DFT results

compound, symmetry, functional, volume of the conventional unit cell [Å³], number of formula units Z
La4AuZn2Al, C2/m, DFT-PBEsol, 1231, 6
La2PtNiN, P4/mmm, PET-OMat-S (machine-learned potential), 99.12, 1
Y5SnS4, I4/m, DFT (r2SCAN), 460.6, 2
Sr2MgPd4Al3, P-4m2, DFT (r2SCAN), 205.3, 1